formula; space group; functional; HSE06 conduction-band complexity factor; HSE06 electron effective mass along the lightest direction [m0]; effective mass m* of electrons along the axis of largest mass from the HSE06 hybrid functional [m0]; smallest HSE06-calculated vertical energy difference between the electron band and the next band near the CB edge [eV]; assured N_v*K* for electrons (HSE06); assured m*_DOS,e (HSE06) [m0]
In2GeTe; #122; HSE06; 0.8; 0.03; 0.03; 1.31; 0.8; 0.02